First-principles data

crystal & space group & system & functional & remark & result \\
\hline
LaRh(010) (Cmcm) on BaCu4S3(010) (Cmcm) & - & - & r2SCAN+rVV10 & this method failed a lab check: work of separation & work of separation per unit area 1.06 J/m² \\
Cu2SnTe3 & Imm2 & holes & HSE06 + SOC & - & thermopower S with 1e+18 carriers/cm³ at 900 K -27 uV/K; thermopower S with 1e+19 carriers/cm³ at 900 K -11 uV/K; thermopower S with 1e+20 carriers/cm³ at 900 K 106 uV/K; thermopower S with 1e+21 carriers/cm³ at 900 K 79 uV/K \\
In2SnTeO8 & Cmmm & - & r²SCAN & - & elastic stiffness constant C44 62.8 GPa; elastic stiffness constant C55 103 GPa; elastic stiffness constant C66 31.1 GPa \\
triclinic CuWO4 & P-1 & - & Meep, on r2SCAN+U with the gap of HSE06 & - & polarization extinction ratio (PER) of the wire grid at 193 nm 34.5 dB; WGP transmittance at 193 nm 24 % \\
MnInTeO6 & Pc & - & r2SCAN+U & - & separation of the two highest valence bands in the VBM spin channel 0.80 eV \\
BiCu3O6 & Cmmm & - & r²SCAN & - & K_0 164 GPa \\
Cs3CoFe3O8 & Cc & - & HSE & - & net magnetization 0.00 μB per atom \\
V(PO4)Cl & C2/c & - & r2SCAN+U & - & mean net atomic charge of V from Bader analysis 2.24 e; mean net atomic charge of P from Bader analysis 3.90 e; mean net atomic charge of O from Bader analysis -1.41 e; mean net atomic charge of Cl from Bader analysis -0.51 e \\